Within LDA, palladium lead chloride (PdPbCl₆) (space group R3̄m) (remark: doubtful: it relaxed to a cell whose proportions differ from the given one's by over 8%) is found to have a lowest q = 0 optical phonon frequency ν_opt (minus sign if imaginary) of -82.24 cm⁻¹.